First-principles data

According to DFT-r2SCAN, Ba3ZnIn2 in Cmmm has a Fermi-level density of states of 0.78 per eV per atom.
At the r²SCAN+U and HSE06 level, CrSnAsO6 in P4_2nm shows a static dielectric constant of 11.9.
At the r²SCAN with HSE06 band edges level, S incorporated on the P sublattice in IrSbP in P2_1/c (remark: further charges may be stable) shows an emission FWHM at room temperature for hole capture in charge state -1 of 0.30 eV.
At the DFT-r2SCAN level, a neutral Y monovacancy in α-YAl3 (Y-rich) shows a formation energy without structural relaxation of 3.89 eV.